DFT results

r2SCAN+rVV10 run on Mo3KS3 [P6_3/m], wavelength: 633, thickness: 10 finished: contrast of the reflectance between polarisations at 633 nm = 8 points
r²SCAN run on Th4Pr3N7 [R3] finished: contrast of the reflectance between polarisations at 633 nm = 10 points, redness a* less yellowness b* = 52